Computed values

[DFT-r2SCAN] Nb7B4C4 [Immm]: cell volume = 327.9 Å³, number of atoms in the cell = 30, volume per atom = 10.93 Å³
[SevenNet-l3i5 (machine-learned potential)] Ti3Ir2NiInAl2 [#38]: unit cell volume (18 atoms) = 275.8 Å³
[PET-OMat-S (machine-learned potential)] KSrCO3F [P-6m2]: unit cell volume (7 atoms) = 116.9 Å³
[MACE-MPA-0 (machine-learned potential)] ordered Ta0.25Nb0.75Ru [#139]: unit cell volume = 256.5 Å³, number of atoms in the cell = 16
[DFT-r2SCAN] Pd5Cu4In [#123]: unit-cell volume = 140.2 Å³, number of formula units Z = 1
[PET-MAD-S 1.6 (machine-learned potential)] SnGe3STeSe2 [#39]: volume of the unit cell = 806.1 Å³, number of formula units Z = 4, volume per atom = 25.19 Å³
[DFT-r2SCAN] cubic CoGe: unit cell volume (Z = 4) = 95.99 Å³, volume per atom = 12.00 Å³
[DFT-r2SCAN] ScAlN2 [#160]: unit-cell volume (hexagonal axes) = 297.4 Å³, number of formula units Z = 6, volume per atom = 12.39 Å³
[DFT-PBEsol] Ni5Cd [#123]: cell volume V = 70.32 Å³, number of formula units Z = 1
[DFT-HSE06] MoPt4 [#87]: unit cell volume = 150.0 Å³, number of atoms in the cell = 10, volume per atom = 15.00 Å³
[HSE06+D3] HfSe2 [#166]: unit-cell volume (hexagonal axes) = 235.7 Å³, number of atoms in the cell = 9
[r2SCAN+U] Ti2VO5 [C2/c]: unit-cell volume = 342.4 Å³, number of formula units Z = 4